According to r2SCAN meta-GGA, YGeSb$_{2}$ [No. 63] has a volume of the unit cell (Z = 4) of 438.6 Å³.
According to AM05, RbMnSe$_{2}$ [No. 119] has a volume of the conventional unit cell of 221.1 Å³, a number of formula units Z of 2 and a volume per atom of 27.63 Å³.
At the CHGNet 0.3.0 (machine-learned potential) level, ZnNiO2 [R-3m] shows a unit cell volume (hexagonal axes) of 117.3 Å³ and a number of formula units Z of 3.
According to SevenNet-0 (machine-learned potential), Be4S3O [P-43m] has a cell volume V of 97.24 Å³ and a number of formula units Z of 1.
At the r2SCAN meta-GGA level, Hg4SSe2Te [P3m1] shows a cell volume V (8 atoms) of 240.8 Å³ and a volume per atom of 30.10 Å³.
According to PET-OMat-S (machine-learned potential), NbW7C8 [Fm-3m] has a cell volume V of 678.7 Å³ and a number of atoms in the cell of 64.
According to vdW-DF2, Zr$_{3}$NiAgCuAl$_{3}$ [No. 174] has a cell volume V (9 atoms) of 163.3 Å³.
According to PBE+D3(BJ), PtSSe [No. 156] has a volume of the conventional unit cell of 220.7 Å³ and a number of atoms in the cell of 12.
According to r2SCAN meta-GGA, Na$_{6}$O(SO$_{4}$)$_{2}$ [No. 225] has a cell volume V (Z = 4) of 892.8 Å³ and a volume per atom of 13.13 Å³.
According to optB88-vdW, TaNbC$_{2}$ [No. 187] has a unit-cell volume (4 atoms) of 46.85 Å³.
According to r2SCANh, AlB2-type HfB$_{2}$ [No. 191] has a unit cell volume of 29.58 Å³ and a number of formula units Z of 1.
At the r2SCAN+U+rVV10 level, NaNi$_{3}$O$_{6}$ [No. 63] shows a cell volume (40 atoms) of 452.0 Å³.
At the DFT (PBE) level, Tm$_{2}$Fe$_{3}$RuGe$_{4}$ [No. 115] shows a volume of the unit cell of 163.5 Å³, a number of formula units Z of 1 and a volume per atom of 16.35 Å³.
According to HSE06 hybrid DFT, Cu$_{2}$Au$_{3}$Sb [No. 65] has a cell volume of 203.6 Å³ and a number of atoms in the cell of 12.
According to r2SCAN meta-GGA, Ta$_{2}$VSi$_{2}$Ge [No. 65] has a conventional cell volume of 180.9 Å³ and a number of atoms in the cell of 12.
According to r2SCAN meta-GGA, MnAl$_{3}$ [No. 139] has a unit cell volume (8 atoms) of 115.0 Å³ and a volume per atom of 14.37 Å³.
According to SevenNet-0 (machine-learned potential), grattarolaite (Fe$_{3}$PO$_{7}$) (remark: not the ground state) has a cell volume (hexagonal axes) of 399.9 Å³ and a number of atoms in the cell of 33.
At the DFT-LDA level, chalcopyrite CdSiAs2 [I-42d] shows a unit cell volume (16 atoms) of 371.5 Å³.
According to r2SCAN meta-GGA, Na$_{3}$LiCd$_{4}$Al$_{4}$P$_{8}$ [No. 1] has a cell volume V of 417.8 Å³ and a number of formula units Z of 1.
At the MACE-MPA-0 (machine-learned potential) level, Ba$_{2}$SrZr$_{3}$O$_{9}$ [No. 25] shows a conventional cell volume of 228.5 Å³, a number of formula units Z of 1 and a volume per atom of 15.23 Å³.
At the r2SCAN+rVV10 level, Li$_{2}$YAcTe$_{4}$ [No. 10] shows a unit-cell volume of 248.6 Å³ and a number of atoms in the cell of 8.
At the PBE+D3(BJ) level, RbKCl$_{2}$ [No. 123] shows a unit cell volume of 133.6 Å³ and a number of formula units Z of 1.
At the HSE06 hybrid DFT level, LiFeO$_{2}$ [No. 12] shows a unit cell volume (Z = 2) of 72.67 Å³ and a volume per atom of 9.083 Å³.
According to r2SCAN meta-GGA, NiGeTe [No. 29] has a volume of the conventional unit cell of 223.2 Å³ and a number of atoms in the cell of 12.